Calculated properties

Crystal & Space group & Theory & Remark & Result & experimental value \\
\hline
CaNiAl5 & P4/mmm, #123 & r2SCAN & - & energy above hull 77 meV/atom; cohesive energy 3.85 eV/atom; states at Fermi level 0.27 per eV per atom; unenhanced Sommerfeld coefficient 4.48 mJ/(mol K²); density 3.21 g/cm³ & - \\
Ca2InSn3 & Cmmm, #65 & r2SCAN & - & energy above hull 82 meV/atom; cohesive energy 3.20 eV/atom; states at Fermi level 0.44 per eV per atom; unenhanced Sommerfeld coefficient 6.18 mJ/(mol K²); density 5.66 g/cm³; formation energy with spin-orbit coupling -0.478 eV/atom & - \\
VRhGe & F-43m, #216 & r2SCAN & - & lowest optical phonon at the zone centre (negative if imaginary) 220.4 cm⁻¹; mean linear thermal expansion coefficient at 300 K 6.549 10⁻⁶/K; mean Grüneisen parameter at 300 K 1.541; heat capacity at constant pressure at 300 K 69.06 J/(mol K); entropy at 298.15 K 82.77 J/(mol K) & - \\
MoIr2Ga & P4/mmm, #123 & PBEsol+DMFT & - & electronic heat capacity coefficient γ 3.928 mJ/(mol K²) & - \\
MgZnIn & F-43m, #216 & r2SCAN & - & energy above hull 29 meV/atom; cohesive energy 1.97 eV/atom; states at Fermi level 0.31 per eV per atom; unenhanced Sommerfeld coefficient 2.19 mJ/(mol K²); density 5.25 g/cm³ & - \\
Pt5PbSi & P4/mmm, #123 & r2SCAN & - & energy above hull 16 meV/atom; cohesive energy 5.54 eV/atom; states at Fermi level 0.16 per eV per atom; unenhanced Sommerfeld coefficient 2.66 mJ/(mol K²); density 17.46 g/cm³; formation energy with spin-orbit coupling -0.350 eV/atom & - \\
amorphous Nb54Hf46 oxide & - & r2SCAN+rVV10 & a learned potential made the glass & vibrational entropy at 300 K 2.37 k_B per atom; zero-point energy 70.5 meV/atom & - \\
Ba2AlBiO6 & Fm-3m, #225 & PBEsol & - & lowest optical phonon at the zone centre (negative if imaginary) 79.65 cm⁻¹; mean linear thermal expansion coefficient at 300 K 12.83 10⁻⁶/K; mean Grüneisen parameter at 300 K 2.074; heat capacity at constant pressure at 300 K 214.6 J/(mol K); entropy at 298.15 K 241.2 J/(mol K) & - \\
YPt9Ga2 & P4/mmm & r2SCAN & - & energy above hull 21 meV/atom; cohesive energy 5.73 eV/atom; states at Fermi level 0.62 per eV per atom; unenhanced Sommerfeld coefficient 17.6 mJ/(mol K²); density 17.49 g/cm³; formation energy with spin-orbit coupling -0.614 eV/atom & - \\
Sc6Fe2Au & Immm, #71 & r2SCAN & - & energy above hull 83 meV/atom; cohesive energy 4.31 eV/atom; states at Fermi level 0.75 per eV per atom; unenhanced Sommerfeld coefficient 15.84 mJ/(mol K²); density 5.34 g/cm³; formation energy with spin-orbit coupling -0.222 eV/atom & - \\
Mg6Rh2Pt & P-3m1 & PBEsol+DMFT & - & electronic heat capacity coefficient γ 5.832 mJ/(mol K²) & - \\
Ca3Pt3Ga8 & C2/m, #12 & r2SCAN & - & energy above hull 29 meV/atom; cohesive energy 4.04 eV/atom; states at Fermi level 0.32 per eV per atom; unenhanced Sommerfeld coefficient 10.6 mJ/(mol K²); density 8.16 g/cm³; formation energy with spin-orbit coupling -0.740 eV/atom & - \\
SrIr2O6 & P-31m, #162 & r2SCAN & - & vibrational entropy (50 K) 18.0 J/(mol K); vibrational entropy (100 K) 54.0 J/(mol K); vibrational entropy (200 K) 124.2 J/(mol K); vibrational entropy (298 K) 185.4 J/(mol K); vibrational entropy (600 K) 319.5 J/(mol K); vibrational entropy (1000 K) 429.3 J/(mol K) & - \\
Ag6Al5 & P-1, #2 & r2SCAN & - & energy above hull 45 meV/atom; cohesive energy 3.20 eV/atom; states at Fermi level 0.26 per eV per atom; unenhanced Sommerfeld coefficient 6.8 mJ/(mol K²); density 7.19 g/cm³ & - \\
Ti4VH10 & I4/m & r2SCAN & - & energy above hull 10 meV/atom; cohesive energy 3.60 eV/atom; states at Fermi level 0.42 per eV per atom; unenhanced Sommerfeld coefficient 14.8 mJ/(mol K²); density 3.99 g/cm³ & - \\
C54-titanium disilicide (TiSi2) & - & PBEsol+DMFT & - & electronic heat capacity coefficient γ 2.907 mJ/(mol K²) & Sommerfeld coefficient 3.36 mJ/(mol K²) (face-centred orthorhombic, single crystal, low-temperature heat capacity) \\